DFT results

MnRh3Ga4 [#123] / r²SCAN / ε″ (interband, 3 eV) 13 / ε″ (interband, 5 eV) 6.3
Tm5Sb3 [#62] / r²SCAN+rVV10 / ε″ (interband, 3 eV) 12 / ε″ (interband, 5 eV) 9.8